Simulation summary

Crystal	Symmetry	Case	Functional	Remark	Result
Sc4Pt3In	P4/mmm	-	r²SCAN	-	Sc 3d PDOS at EF (states/eV/Sc atom) 0.52; Pt 5d PDOS at EF (states/eV/Pt atom) 0.27; In 5s PDOS at EF (states/eV/In atom) 0.042; In 5p PDOS at EF (states/eV/In atom) 0.37
CaScAs	I4/mmm	-	r²SCAN	metallic, and in good metals electrons carry most of the heat	K/G 1.46; longitudinal speed of sound 5.55 km s⁻¹; transverse elastic wave velocity vt 3.32 km s⁻¹; Debye sound velocity vD 3.67 km s⁻¹; Debye characteristic temperature 380 K; theoretical minimum κL 0.82 W/mK
GaSb(110) covered by PtSi	-	-	r2SCAN with HSE06 band edges	this method failed a lab check: a barrier's change between two contacts on one III–V crystal; this method failed a lab check: a barrier's change between two nitrides or other such compounds on Si or Ge	barrier height ΦBn 0.397 eV; barrier height ΦBp 0.140 eV
CaPd2Zn9	P6/mmm	-	r²SCAN	-	nearest-neighbour bond length d(Pd–Zn) 2.49 Å; NN Ca–Ca separation 2.98 Å
TaMoS4	Cmm2	-	HSE	-	largest magnitude of the magnetisation integrated over one Mo-centred atomic sphere 0.39 Bohr magnetons
hexagonal BaVSe3	P63/mmc	-	r²SCAN	-	nearest-neighbour bond length d(V–Se) 2.52 Å; nearest-neighbour bond length d(Ba–Se) 3.49 Å
ordered Mg1.5Cd1.5Zn2Sn	I4/mmm	-	PET-OMAD-S (machine-learned potential)	-	VRH shear modulus G 13.58 GPa; Young's modulus E in the Hill approximation 37.71 GPa; ω_max(Γ) of the simulation cell 222.0 cm⁻¹; Voigt-Reuss-Hill Poisson ratio ν_VRH 0.389; longitudinal wave speed cL in a polycrystal 3.392 km s⁻¹; isotropic aggregate VS 1.447 km s⁻¹
CeSn3	Pm-3m	(110) face, terminated by half a plane of CeSn, with 2 Sn beneath	r²SCAN	-	vacuum work function 3.5 eV
bradleyite (Na3Mg(CO3)(PO4))	-	-	r²SCAN	-	pressure coefficient of the band gap dE_g/dP 65.4 meV/GPa; computed V(dE_g/dV) -4.40 eV; computed change in the smallest direct energy gap per unit volumetric strain -4.44 eV; inverse volume compressibility 67.3 GPa
perovskite SmTiO3	-	(100) face, terminated by 2 O, with Sm beneath, from the bulk band edges	HSE	4f levels left out	conduction band minimum below the vacuum level 1.8 eV
Ca2AuGa	P4/mmm	(110) face, 10.1 Å film	GGA-PBEsol	-	mean distance to the closest neighbouring atom 2.990 Å; film thickness (nucleus to nucleus) 7.899 Å; min. internuclear distance 2.926 Å
NaTl3Sb2Te6	C2/m	-	r2SCAN+rVV10	-	average Bader volume of Na 9.8 Å^3; average Bader volume of Tl 28.4 Å^3; average Bader volume of Sb 25.6 Å^3; average Bader volume of Te 39.3 Å^3